{"compound": "orthorhombic Ta₂WMo₅", "space_group": "Fmmm", "method": "HSE", "volume of the unit cell [Å³]": 512.2, "number of atoms in the cell": 32}
{"compound": "cubic Hf₃ZrN₄", "space_group": "Pm3̄m", "method": "r²SCAN", "remark": "doubtful: two programs disagree under PBEsol", "volume of the unit cell (8 atoms) [Å³]": 92.98}
{"compound": "rhombohedral K₂Na₂ZnSb₂", "space_group": "R3̄m", "method": "r2SCAN+rVV10", "volume of the unit cell (hexagonal axes, Z = 3) [Å³]": 755.4, "volume per atom [Å³]": 35.97}
{"compound": "Mn10FeOs", "space_group": "P1", "method": "SevenNet-l3i5 (machine-learned potential)", "volume of the unit cell (12 atoms) [Å³]": 135.1, "volume per atom [Å³]": 11.26}